compound; functional; remark; pressure (p) [GPa]
amorphous B61H23N16 at 2.078 g/cm³; r²SCAN+rVV10; a learned potential made the glass; 4.612
glassy Si0.831C0.169:H (29 at.% H, mass density 2.250 g cm⁻³); r²SCAN+rVV10; "a learned potential made the glass; the alloy has partly unmixed"; 4.7